Calculated properties

1. monoclinic GeSiO<sub>3</sub> (P2/c, no. 13), on the lattice of SnSiO3: DFT-r2SCAN lowest optical phonon frequency at Γ (imaginary shown as negative) 41.77 cm-1
2. cubic intermetallic Rh<sub>3</sub>In (Pm-3m, no. 221): vdW-DF lowest optical phonon frequency at Γ (imaginary shown as negative) 109.2 cm-1
3. chalcopyrite cadmium silicon arsenide, -1% biaxial strain in the (100) plane: DFT-PBEsol lowest optical phonon frequency at Γ (imaginary shown as negative) 43.04 cm-1
4. trigonal Cd<sub>5</sub>MgS<sub>4</sub>Te<sub>2</sub> (P3m1, no. 156): DFT-PBEsol lowest optical phonon frequency at Γ (imaginary shown as negative) 19.92 cm-1
5. monoclinic uranium vanadium oxide (UV<sub>2</sub>O<sub>6</sub>) (C2/m, no. 12): MACE-MPA-0 (machine-learned potential) lowest optical phonon frequency at Γ (imaginary shown as negative) 92.97 cm-1
6. rhombohedral indium gallium aluminum nitride (InGa<sub>3</sub>AlN<sub>5</sub>) (R3m, no. 160), +0.8% biaxial strain in the (0001) plane: DFT-HSE06 lowest optical phonon frequency at Γ (imaginary shown as negative) 71.91 cm-1
7. TiNiCuAl (F-43m): vdW-DF-C09 lowest optical phonon frequency at Γ (imaginary shown as negative) 142.2 cm-1
8. tetragonal CuTl<sub>3</sub>P<sub>2</sub>Te<sub>2</sub> (P-4m2, no. 115): PET-OMat-S+D3(BJ) (machine-learned potential) lowest optical phonon frequency at Γ (imaginary shown as negative) 27.66 cm-1
9. rhombohedral intermetallic CdLaAg<sub>2</sub> (R-3m, no. 166): DFT-r2SCAN lowest optical phonon frequency at Γ (imaginary shown as negative) 43.63 cm-1
10. cubic intermetallic Re<sub>2</sub>CoGa (F-43m, no. 216): SevenNet-l3i5 (machine-learned potential) lowest optical phonon frequency at Γ (imaginary shown as negative) 77.36 cm-1
11. EuGe2-type barium disilicide, +2.4% uniaxial strain along [0001], other dimensions held: DFT-HSE06 lowest optical phonon frequency at Γ (imaginary shown as negative) 131.5 cm-1
12. monoclinic intermetallic TiCr<sub>5</sub> (C2/m, no. 12): DFT-r2SCAN lowest optical phonon frequency at Γ (imaginary shown as negative) 211.0 cm-1
13. cubic intermetallic LaYAg<sub>2</sub> (Fm-3m, no. 225): DFT-PBEsol lowest optical phonon frequency at Γ (imaginary shown as negative) 60.42 cm-1
14. rhombohedral scandium lead titanium oxide (Sc<sub>2</sub>PbTiO<sub>6</sub>) (R3, no. 146), +3.6% biaxial strain in the (0001) plane, other dimensions held: DFT-r2SCAN lowest optical phonon frequency at Γ (imaginary shown as negative) 56.69 cm-1, direction-averaged optical dielectric constant 5.540, isotropically averaged refractive index n(λ → ∞) 2.354, birefringence (n<sub>e</sub> − n<sub>o</sub>) -0.126
15. hexagonal calcium vanadium boride (CaVB<sub>4</sub>) (P6/mmm, no. 191): DFT-HSE06 lowest optical phonon frequency at Γ (imaginary shown as negative) 229.2 cm-1
16. CuTiF6 (P-31c): SevenNet-l3i5 (machine-learned potential) lowest optical phonon frequency at Γ (imaginary shown as negative) -116.2 cm-1
17. Mg3ZnCd (Imm2), at 0.5 GPa: DFT-r2SCAN lowest optical phonon frequency at Γ (imaginary shown as negative) 38.30 cm-1
18. YInN2 (P3m1): DFT-PBEsol lowest optical phonon frequency at Γ (imaginary shown as negative) 103.6 cm-1
19. monoclinic Cu2GeS3 (Cc), +0.5% biaxial strain in the (010) plane: DFT-r2SCAN lowest optical phonon frequency at Γ (imaginary shown as negative) 67.92 cm-1
20. rhombohedral intermetallic Sc<sub>4</sub>Ir<sub>2</sub>Cu (R-3m, no. 166): DFT-PBEsol lowest optical phonon frequency at Γ (imaginary shown as negative) 79.23 cm-1, 300 K lattice-scattering resistivity in the basal plane 20.40 μΩ·cm, phonon-limited resistivity along the c axis at 300 K 23.23 μΩ·cm, λ 0.318, 300 K electron mean free path 6.278 nm
21. trigonal LaPbSbO<sub>6</sub> (P312, no. 149), at 10 GPa: DFT-r2SCAN lowest optical phonon frequency at Γ (imaginary shown as negative) 53.75 cm-1, direction-averaged optical dielectric constant 4.074, isotropically averaged refractive index n(λ → ∞) 2.018, birefringence (n<sub>e</sub> − n<sub>o</sub>) -0.142
22. tetragonal yttrium rhodium cobalt phosphide (YRhCoP<sub>2</sub>) (I-4m2, no. 119), on the lattice of CaRhCoP2: SevenNet-0 (machine-learned potential) lowest optical phonon frequency at Γ (imaginary shown as negative) 81.95 cm-1
23. orthorhombic intermetallic Ag<sub>5</sub>Au (Pmmm, no. 47): MACE-MPA-0 (machine-learned potential) lowest optical phonon frequency at Γ (imaginary shown as negative) 41.53 cm-1
24. hexagonal yttrium nickel germanide (YNiGe) (P6<sub>3</sub>/mmc, no. 194): DFT-HSE06 lowest optical phonon frequency at Γ (imaginary shown as negative) 32.85 cm-1